Calculated properties

We ran r2SCAN+rVV10 on triclinic C20H26FNO2 (No. 1) and found that its n(N 2p) per atom summed over filled states is 3.4, its occupied N 2p band center relative to the valence band maximum is -3.06 eV, its n(F 2p) per atom summed over filled states is 5.2 and its occupied F 2p band center relative to the valence band maximum is -5.13 eV.
We ran r2SCAN+U+rVV10 on trigonal CsNiIrBr6 (No. 149) and found that its calculated band gap Eg is 2.09 eV.
We ran r2SCAN on YMn2Pd9 (P4/mmm) and found that its electronic density of states at the Fermi level N(EF) is 0.67 per eV per atom.
We ran HSE06 on monoclinic C8H13I2NO (No. 4) and found that its calculated smallest valence-to-conduction band separation at the same k-point is 3.53 eV, its bandgap calculated with spin–orbit coupling (SOC) is 3.26 eV and its calculated min. direct gap (incl. SOC) is 3.26 eV.
We ran r2SCAN on cubic Gd3Cu3Sb4 (No. 220) (temp. 300 K) and found that its median MFP of heat-carrying phonons is 40 nm, its thermal-conductivity-weighted median phonon group velocity is 2.2 km/s and its median lifetime of heat-carrying phonons is 13 ps.
We ran r2SCAN on monoclinic Ba2Cu2P2Te2O13 (No. 15) (temp. 300 K) and found that its median group velocity of heat-carrying phonons along the direction of lowest thermal conductivity is 1.4 km/s and its median lifetime of the phonons responsible for heat conduction along the hardest heat-flow direction is 6.8 ps.
When tetragonal LaCu2Ge2 (No. 139) is calculated with SCAN+rVV10, the average DOS within approximately ±0.2 eV of the Fermi level is 0.270 states/eV per atom.
When ZrTi2Au (Ama2) is calculated with r2SCAN, the ρλ product along the least favorable axis is 30.6 ×10⁻¹⁶ Ω m².
We ran SevenNet-l3i5 (machine-learned potential) on rhombohedral ordered In0.5Al0.5Sb (No. 160) (lattice parameters set to InGaSb2 values) and found that its lowest optical-branch frequency at the BZ center (negative for an imaginary mode) is 25.09 1/cm.
When tetragonal PtVO4 (No. 109) is calculated with r2SCAN and HSE06 (remark: signs depend on the cell's orientation), the piezoelectric stress coefficient e15 is 0.11 C m⁻², the piezoelectric stress coefficient e31 is -0.32 C m⁻² and the piezoelectric stress coefficient e33 is 0.58 C m⁻².
We ran HSE06+SOC on mobile holes (h⁺) in monoclinic BaSi7N10 (No. 7) and found that its Seebeck coefficient S at T = 600 K and doping concentration 1e+18 cm⁻³ is 729 μV/K, its Seebeck coefficient S at T = 600 K and doping concentration 1e+19 cm⁻³ is 531 μV/K, its Seebeck coefficient S at T = 600 K and doping concentration 1e+20 cm⁻³ is 333 μV/K and its Seebeck coefficient S at T = 600 K and doping concentration 1e+21 cm⁻³ is 140 μV/K.
We ran r2SCAN+rVV10 on orthorhombic ZrOF2 (No. 29) and found that its ΔEf is -3.93 eV atom⁻¹.